DFT results

## AlAg4Mg (space group Amm2)
r²SCAN results
volume-specific absorption cross-section σ_abs/V of a small sphere in H₂O (400–700 nm): 19 μm²/μm³
volume-specific absorption cross-section σ_abs/V of a small sphere in H₂O (700–1350 nm): 2.3 μm²/μm³

## V3Mo2Al (space group P4/mmm)
r²SCAN results
volume-specific absorption cross-section σ_abs/V of a small sphere in H₂O (400–700 nm): 9.9 μm²/μm³
volume-specific absorption cross-section σ_abs/V of a small sphere in H₂O (700–1350 nm): 2.6 μm²/μm³

## RuZrB4 (space group Cmmm)
r²SCAN results
volume-specific absorption cross-section σ_abs/V of a small sphere in H₂O (400–700 nm): 13 μm²/μm³
volume-specific absorption cross-section σ_abs/V of a small sphere in H₂O (700–1350 nm): 5.0 μm²/μm³

## WNb4Ta5 (space group P4/mmm)
r²SCAN results
volume-specific absorption cross-section σ_abs/V of a small sphere in H₂O (400–700 nm): 15 μm²/μm³
volume-specific absorption cross-section σ_abs/V of a small sphere in H₂O (700–1350 nm): 4.9 μm²/μm³

## Ag2LiKCl6 (space group P1)
r²SCAN+rVV10 results
volume-specific absorption cross-section σ_abs/V of a small sphere in H₂O (400–700 nm): 24 μm²/μm³
volume-specific absorption cross-section σ_abs/V of a small sphere in H₂O (700–1350 nm): 15 μm²/μm³

## Sn2RuY2 (space group Ibam)
r²SCAN results
volume-specific absorption cross-section σ_abs/V of a small sphere in H₂O (400–700 nm): 16 μm²/μm³
volume-specific absorption cross-section σ_abs/V of a small sphere in H₂O (700–1350 nm): 6.5 μm²/μm³

## Mn4VNb3 (space group P4/mmm)
r²SCAN results
volume-specific absorption cross-section σ_abs/V of a small sphere in H₂O (400–700 nm): 8.9 μm²/μm³
volume-specific absorption cross-section σ_abs/V of a small sphere in H₂O (700–1350 nm): 3.5 μm²/μm³

## In3PtPdSc3 (space group P-6)
r²SCAN results
volume-specific absorption cross-section σ_abs/V of a small sphere in H₂O (400–700 nm): 18 μm²/μm³
volume-specific absorption cross-section σ_abs/V of a small sphere in H₂O (700–1350 nm): 4.1 μm²/μm³

## NiFeP (space group P4/nmm)
r²SCAN results
volume-specific absorption cross-section σ_abs/V of a small sphere in H₂O (400–700 nm): 14 μm²/μm³
volume-specific absorption cross-section σ_abs/V of a small sphere in H₂O (700–1350 nm): 3.3 μm²/μm³

## BiAg2Ca8 (space group C2/m)
r²SCAN results
volume-specific absorption cross-section σ_abs/V of a small sphere in H₂O (400–700 nm): 39 μm²/μm³
volume-specific absorption cross-section σ_abs/V of a small sphere in H₂O (700–1350 nm): 6.7 μm²/μm³

## AuCuSr (space group P-6m2)
r²SCAN results
volume-specific absorption cross-section σ_abs/V of a small sphere in H₂O (400–700 nm): 22 μm²/μm³
volume-specific absorption cross-section σ_abs/V of a small sphere in H₂O (700–1350 nm): 12 μm²/μm³

## CuLuRbSe3 (space group Cmcm)
r²SCAN+rVV10 results
volume-specific absorption cross-section σ_abs/V of a small sphere in H₂O (400–700 nm): 4.7 μm²/μm³
volume-specific absorption cross-section σ_abs/V of a small sphere in H₂O (700–1350 nm): 16 μm²/μm³

## ScFe2BP (space group I4mm)
r²SCAN results
volume-specific absorption cross-section σ_abs/V of a small sphere in H₂O (400–700 nm): 16 μm²/μm³
volume-specific absorption cross-section σ_abs/V of a small sphere in H₂O (700–1350 nm): 5.2 μm²/μm³

## Al6CoBa (space group P4/mmm)
r²SCAN results
volume-specific absorption cross-section σ_abs/V of a small sphere in H₂O (400–700 nm): 13 μm²/μm³
volume-specific absorption cross-section σ_abs/V of a small sphere in H₂O (700–1350 nm): 7.6 μm²/μm³

## Rh2Sr3P (space group R-3c)
r²SCAN results
volume-specific absorption cross-section σ_abs/V of a small sphere in H₂O (400–700 nm): 17 μm²/μm³
volume-specific absorption cross-section σ_abs/V of a small sphere in H₂O (700–1350 nm): 3.5 μm²/μm³

## Pt5Ge2 (space group C2/c)
r²SCAN results
volume-specific absorption cross-section σ_abs/V of a small sphere in H₂O (400–700 nm): 16 μm²/μm³
volume-specific absorption cross-section σ_abs/V of a small sphere in H₂O (700–1350 nm): 4.4 μm²/μm³

## Pd3Zr (space group P63/mmc)
r²SCAN results
volume-specific absorption cross-section σ_abs/V of a small sphere in H₂O (400–700 nm): 8.0 μm²/μm³
volume-specific absorption cross-section σ_abs/V of a small sphere in H₂O (700–1350 nm): 3.6 μm²/μm³

## AgIr2La4 (space group R-3m)
r²SCAN+rVV10 results
volume-specific absorption cross-section σ_abs/V of a small sphere in H₂O (400–700 nm): 20 μm²/μm³
volume-specific absorption cross-section σ_abs/V of a small sphere in H₂O (700–1350 nm): 5.8 μm²/μm³

## Pt8LaBaB2 (space group P6/mmm)
r²SCAN results
volume-specific absorption cross-section σ_abs/V of a small sphere in H₂O (400–700 nm): 14 μm²/μm³
volume-specific absorption cross-section σ_abs/V of a small sphere in H₂O (700–1350 nm): 4.0 μm²/μm³

## Mg6GaSn (space group Amm2)
r²SCAN results
volume-specific absorption cross-section σ_abs/V of a small sphere in H₂O (400–700 nm): 6.1 μm²/μm³
volume-specific absorption cross-section σ_abs/V of a small sphere in H₂O (700–1350 nm): 1.7 μm²/μm³